Simulation summary

Cl₆Cs₂Ta in #225 / GW (G0W0 from r2SCAN) / magnitude of the valence-band-edge exchange splitting: 3.78 eV / CBM splitting between the two spin channels: 0.33 eV / VBM quasiparticle weight Z: 0.73 / quasiparticle renormalization factor Z at the CBM: 0.75